DFT results

crystal	symmetry	functional	remark	highest zone-center phonon [cm⁻¹]
La2GeNbN5	Cmc21	r²SCAN	has imaginary modes; without LO-TO splitting	788